Simulation summary

- C8H4Br3N (P21/c): r2SCAN+rVV10 occupation n_2p per C atom 2.7, C 2p-band center vs. VBM (occupied states) -5.35 eV, occupation n_1s per H atom 0.6, H 1s-band center vs. VBM (occupied states) -7.10 eV, occupation n_2p per N atom 3.5, N 2p-band center vs. VBM (occupied states) -6.44 eV
- DyBi2O4I (#123), dysprosium vacancy (V_{Dy}): r2SCAN with HSE06 band edges (remark: 4f levels left out) (2-/3-) level relative to the valence band maximum 0.50 eV, (2-/3-) level's depth below the conduction band minimum 1.67 eV
- CrIr7 (#225), nickel on the chromium site (Ni_{Cr}), 1 in every 4 substituted: DFT-PBEsol electronic DOS in a window of about ±0.4 eV centered on the Fermi energy 0.911 states/eV per atom, spin polarization P close to the Fermi level 7.43 %, maximum local spin moment 1.474 Bohr magnetons
- Y5Cu4Ga (P4/mmm), (110) surface, 9.7 Å film: DFT-HSE06 theoretical E_gap 0.00 eV
- Nb2PtNi (P4/mmm), Pd substituting for Ni, 1 in 8: DFT-HSE06 electronic DOS in a window of about ±0.4 eV centered on the Fermi energy 0.509 states/eV per atom
- LaY4Mg (#123): DFT-r2SCAN ρλ along the worst axis 84.6 ×10⁻¹⁶ Ω m²
- Ba2MnH7 (#8): DFT-PBEsol ρ 4.395 g/cm3, avg. NN distance rNN 1.780 Å, a-axis lattice constant 7.724 Å, lattice constant b 8.330 Å, c-axis lattice parameter 5.522 Å, β angle of the conventional unit cell 134.3 degrees
- Ti2Ir2Co2GaAl (#115), niobium on the titanium site (Nb_{Ti}) (site 1 of 2), 1 in every 8 substituted: DFT-PBEsol substitutional energy 1.23 eV